Simulation summary

With r²SCAN+rVV10, we obtain for La6GeAs3P2 (C2/m) an optical absorption per unit volume of a small spherical particle in water between 400 and 700 nm of 13 μm²/μm³ and an optical absorption per unit volume of a small spherical particle in water between 700 and 1350 nm of 8.2 μm²/μm³.